With PBEsol, we obtain for La2FeCoCGe2 (space group Cm) a unit-cell volume of 247.3 Å³ and a number of atoms in the cell of 14.

With r2SCAN, we obtain for ScCoTiSi$_2$ (space group C2/m, #12) a unit-cell volume (Z = 4) of 296.0 Å³ and a volume per atom of 14.80 Å³.

Calculations on Ga$_6$ScAlO$_{12}$ (space group R$\bar{3}$, #148) with PBEsol yield a unit-cell volume (hexagonal axes, 60 atoms) of 604.2 Å³ and a volume per atom of 10.07 Å³.

Calculations on PtAgCu$_2$ (space group P4/mmm, #123) with r2SCAN yield a unit-cell volume (4 atoms) of 55.52 Å³.

With WC, we obtain for rock salt InSe (space group Fm$\bar{3}$m, #225) a unit-cell volume of 202.1 Å³ and a number of atoms in the cell of 8.

Calculations on ZnGa$_2$S$_4$ (space group P$\bar{4}$2m, #111) with PBEsol yield a unit-cell volume (7 atoms) of 143.1 Å³.

With r2SCAN+rVV10, we obtain for Pt$_2$Te$_3$S (space group P$\bar{3}$m1, #164) a unit-cell volume of 279.4 Å³ and a number of atoms in the cell of 12.

Calculations on ZrPd6Ge3Si3 (space group P-6m2) with PET-OMat-S (machine-learned potential) yield a unit-cell volume (Z = 1) of 210.9 Å³.

With PBEsol, we obtain for SnC (space group P$\bar{6}$m2, #187) a unit-cell volume of 28.56 Å³, a number of atoms in the cell of 2 and a volume per atom of 14.28 Å³.

Calculations on WSeS (space group Pnnm, #58) with r2SCAN+D4 yield a unit-cell volume of 234.7 Å³ and a number of atoms in the cell of 12.

Calculations on Al$_2$BAs$_3$ (space group I$\bar{4}$m2, #119) with PET-OMat-S (machine-learned potential) yield a unit-cell volume (Z = 2) of 242.3 Å³.

Calculations on cubic CdO$_2$ (space group Pa$\bar{3}$, #205) with HSE06 yield a unit-cell volume of 150.4 Å³ and a number of atoms in the cell of 12.

Calculations on Sc4Ge3 (space group I-43d) with r2SCAN yield a unit-cell volume of 562.8 Å³ and a number of formula units Z of 4.

Calculations on half-Heusler TaFeSb (space group F$\bar{4}$3m, #216) with r2SCAN yield a unit-cell volume (Z = 4) of 207.1 Å³.

With PBEsol, we obtain for SnSi$_3$ (space group R3m, #160) a unit-cell volume (hexagonal axes) of 279.4 Å³ and a number of formula units Z of 3.

Calculations on NiGa$_2$ (space group Fm$\bar{3}$m, #225) with PBEsol yield a unit-cell volume (Z = 4) of 176.9 Å³.